hexagonal BaHfSi3O9 (P-6c2), H in an interstitial position (H_i) by the study of a defect in DD-RSH-CAM (with r2SCAN's lattice and size correction) => donor level below the CBM (DD-RSH-CAM) 2.83 eV, EA − E_VBM of the defect (DD-RSH-CAM) 5.89 eV, DD-RSH-CAM energy separation between the deepest defect level and the nearer of the VBM and CBM 2.83 eV, DD-RSH-CAM formation energy of H_i⁺ at the VBM referenced to H2 gas -3.86 eV
Mg5ZnO6 (C2/m), Ca on Mg's site by the study of a defect in DD-RSH-CAM (on r2SCAN's structures) => donor level below the CBM (DD-RSH-CAM) 6.87 eV, DD-RSH-CAM energy separation between the deepest defect level and the nearer of the VBM and CBM 0.56 eV
wurtzite CdS (P63mc), interstitial C by the study of a defect in DD-RSH-CAM (with r2SCAN+rVV10's lattice and size correction) => donor level below the CBM (DD-RSH-CAM) 0.77 eV, EA − E_VBM of the defect (DD-RSH-CAM) 2.71 eV, DD-RSH-CAM energy separation between the deepest defect level and the nearer of the VBM and CBM 1.24 eV
beta-As2Te3 (R-3m), Po on As's site by a hydrogen-like model (on r2SCAN+rVV10's band mass) (remark: a hydrogen-like estimate) => donor level below the CBM (DD-RSH-CAM) 0.00 eV, DD-RSH-CAM energy separation between the deepest defect level and the nearer of the VBM and CBM 0.00 eV